triclinic Cs2PuBr3Cl3 (P1, No. 1) was studied in PET-OMat-S (machine-learned potential), where its cell volume (9 atoms) equals 344.6 Å³. orthorhombic CuMnTeO6 (Pna21, No. 33) was studied in r2SCAN+U, where its cell volume V (36 atoms) equals 374.4 Å³. Li2TaNbO6 (R3) was studied in SevenNet-0 (machine-learned potential), where its unit cell volume (hexagonal axes, 30 atoms) equals 329.7 Å³. BiGaO2S (P4mm) was studied in DFT-r2SCAN, where its unit cell volume (5 atoms) equals 80.70 Å³.